| formula | space group | theory | calculated band gap [eV] |
|---|---|---|---|
| Na2NiCuAs2 | P-6m2 | r2SCAN meta-GGA | 0.00 |
| LiHf2O3(BO3) | Pc | r2SCAN meta-GGA | 4.62 |